compound  space group  system  theory  result
cubic Pd  #225  (001) in-plane biaxial strain of +0.75%  PET-MAD-S 1.6 (machine-learned potential)  strain energy per atom 0.378 meV atom⁻¹; mean in-plane stress σ_∥ (positive = tensile) 0.553 GPa
tetragonal Ni6GaGe  #123  superlattice, 1/1 stacking  r²SCAN+rVV10  maximum spin magnetic moment on a single atom 0.316 μ_B